DFT results

| Formula | Symmetry | Case | Functional | κL along c at 300 K (r2SCAN+U, phonon BTE) [W/mK] |
|---|---|---|---|---|
| orthorhombic Mo2O3(PO4)2 | Fmm2, #42 | temperature: 300 | r2SCAN+U | 1.07 |
| orthorhombic KCuO2 | Cmcm, #63 | temperature: 300 | r2SCAN+U | 13.22 |